compound & symmetry & functional & result \\
\hline
Os2Fe2Li2O9 & P-3c1, trigonal & DFT (r2SCAN) & volume of the conventional unit cell 303.3 Å³; number of formula units Z 2; volume per atom 10.11 Å³ \\
TiHfO4 & P2/c, monoclinic & DFT (PBE) & volume of the conventional unit cell (12 atoms) 153.9 Å³; volume per atom 12.83 Å³ \\